Calculated properties

MgPSeS₂ (C2/m) was studied in r2SCAN+rVV10, where its vibrational Helmholtz energy A_vib at 50 K equals 47 meV atom⁻¹, its vibrational Helmholtz energy A_vib at 100 K equals 45 meV atom⁻¹, its vibrational Helmholtz energy A_vib at 200 K equals 31 meV atom⁻¹, its vibrational Helmholtz energy A_vib at 298 K equals 8 meV atom⁻¹, its vibrational Helmholtz energy A_vib at 600 K equals -102 meV atom⁻¹ and its vibrational Helmholtz energy A_vib at 1000 K equals -306 meV atom⁻¹.

Within r2SCAN, SnGe (Cm) is found to have a mean atomic volume of 29 Å³/atom.

Within PET-OMAD-S (machine-learned potential), Au₂GaAlO₄ (Pnnm) is found to have a frequency of the lowest Γ-point optical mode (negative values denote imaginary frequencies) of 59.31 1/cm, a κ_l,avg (300 K) of 21.54 W/(m K) and an average κ_L at 300 K (isotopically pure) of 21.64 W/(m K).

Within r2SCAN, Y₂Sc₃Sn₄ (P2₁/c) is found to have an elastic stiffness C46 of 4.8 GPa.

Ba₂In₃Ga₄Sn (P4̄m2) was studied in r2SCAN, where its mean atomic volume equals 27 Å³/atom.

tetradymite-type Sb2Te2Se (R-3m) was studied in r2SCAN+rVV10, where its average linear thermal expansion coefficient at 300 K equals 15.6 ppm/°C, its mean α_L (300–1000 K) equals 15.7 ppm/°C, its fully quasi-harmonic thermal expansion coefficient at 300 K equals 18.1 ppm/°C, its Gruneisen constant at 300 K equals 1.02, its thermal pressure slope α_V·K_T at 300 K equals 1.3 MPa/K and its zero-point lattice expansion ΔV/V equals 0.28 % of volume.

MgCo6As3P (Amm2) was studied in r2SCAN, where its net magnetization equals 0.0 μ_B/atom.

Within r2SCAN+rVV10, an electron trapped by its own lattice distortion in BiCuO₂ (P2₁/m) (remark: no self-trapped carrier was found) is found to have a polaron self-trapping energy of 0.00 eV.

C12H22Cl2CoN2O12 (P-1) was studied in r2SCAN+U+rVV10, where its Co NQCC (absolute value) equals 116 MHz, its highest Co NQR frequency equals 23.8 MHz, its electric field gradient (EFG) V_zz at chlorine nuclei equals 35.0 ×10²¹ V/m², its quadrupole asymmetry parameter for chlorine equals 0.16, its Cl NQCC (absolute value) equals 69.1 MHz and its highest Cl NQR frequency equals 34.7 MHz.

The (010) face of YNiZn₃ (P2₁/m) (thickness t = 4.0 Å) was studied in HSE06, where its WF equals 3.4 eV.

Cs₂Sc₂NpS₆ (C2/m) was studied in r2SCAN+rVV10 shifted to the HSE06 gap, where its refractive index along c* at a wavelength of 589 nm equals 2.13, its refractive index along the a axis at 589 nm equals 2.31 and its n (E ∥ b, λ = 589 nm) equals 2.32.

disodium metasilicate (Cmc2₁) was studied in r2SCAN, where its avg. on-site spring constant k of Na equals 65 N/m, its avg. on-site spring constant k of Si equals 743 N/m and its avg. on-site spring constant k of O equals 301 N/m.

Within r2SCAN, La₂ZnO₄ (Cmce) is found to have a minimal coincident interface area (MCIA) with Si(111) at 2% tolerance of 193 Å² and a lattice mismatch strain with Si(111) at the best simple match of 14.5 %.

La₆CoZnIn₂ (R3̄) was studied in r2SCAN, where its net magnetization equals 0.0 μ_B/atom.

Within HSE06, Co(O₂)F₂ (P2/c) is found to have a calculated smallest valence-to-conduction band separation at the same k-point of 4.47 eV.

Within r2SCAN+SOC, Cu substituting for Pd (site 2 of 3) in Zr3Pd4 (R-3) (1 in 16) is found to have a density of states within about 0.4 eV of the Fermi energy of 0.698 states/eV per atom.